DFT results

Y2O3 (space group R-3c)
functional: DFT (PBEsol)
conventional cell volume (hexagonal axes): 428.4 Å³
number of atoms in the cell: 30

In4Te3 (space group R-3m)
functional: DFT (PBEsol)
conventional cell volume (hexagonal axes): 619.7 Å³
number of atoms in the cell: 21

Fe2B2O5 (space group P-1)
functional: DFT (PBEsol)
conventional cell volume (Z = 2): 169.9 Å³
volume per atom: 9.440 Å³

Cs4SnPCl3 (space group P-6m2)
functional: DFT (PBE)
conventional cell volume: 434.5 Å³
number of atoms in the cell: 9

LiCu5I6 (space group C2)
functional: r2SCAN+rVV10
conventional cell volume (24 atoms): 659.8 Å³

Mg3HgSeTe3 (space group R3m)
functional: PET-OMat-S (machine-learned potential)
conventional cell volume (hexagonal axes, 24 atoms): 796.9 Å³

Rb4KF5 (space group I4/m)
functional: DFT (r2SCAN)
conventional cell volume: 433.6 Å³
number of formula units Z: 2

HfSnO4 (space group P-4m2)
functional: MS2
conventional cell volume: 67.21 Å³
number of formula units Z: 1

Mg2ScSn (space group P4/mmm)
functional: r2SCAN+SOC
conventional cell volume: 86.63 Å³
number of formula units Z: 1

zircon-type HfSiO4
functional: MS2
conventional cell volume (Z = 4): 255.8 Å³

Pb4SnTe5 (space group R-3m)
functional: DFT (PBEsol)
conventional cell volume (hexagonal axes, Z = 3): 988.8 Å³
volume per atom: 32.96 Å³

Co4SbAs3S4 (space group P1)
functional: PET-OMat-S+D3(BJ) (machine-learned potential)
conventional cell volume (Z = 1): 174.3 Å³